With DFT (PBEsol), we obtain for Ba$_2$Ca$_2$AgAu$_3$Bi$_4$ in Cm, no. 8 a heat of formation of -0.72 eV/atom. With DFT (PBEsol), we obtain for Al$_6$N$_5$As in P31m, no. 157 a heat of formation of -1.15 eV/atom. Calculations on Ta$_5$MoN$_6$ in P-62m, no. 189 with SCAN (remark: doubtful: it includes the strain energy of another functional's geometry) yield a heat of formation of -1.13 eV/atom. Calculations on Th$_3$WN$_6$ in Cmc2$_1$, no. 36 with DFT (r2SCAN) yield a heat of formation of -1.67 eV/atom.